Calculated properties

Cd4TlBiAs4 in P2/m, (201) surface by r2SCAN+rVV10 → surface ionization energy 4.36 eV